First-principles data

Zr6C2N [P-31m] / DFT-LDA / volume: 16.1 Å³ per atom
Ge5AsTe4 [I4/mmm] / r2SCAN+rVV10 / volume: 24.8 Å³ per atom